Calculated properties

Ca2CuAuN in P4/mmm by r2SCAN => formation energy -0.67 eV per atom
Zr2Zn3 in Fdd2, #43 by r2SCAN => states at the Fermi level per eV per atom of its element (Zr 4d) 1.18, states at the Fermi level per eV per atom of its element (Zn 3d) 0.019